When Dy2ScAlO6 in P21/c (gap: G0W0) is calculated with derived from HSE06, and from the Bethe-Salpeter equation (on r2SCAN's bands, from G0W0's gap), with any spin-orbit correction, the photon energy of the first bright exciton, with its try's spin-orbit shift is 6.63 eV.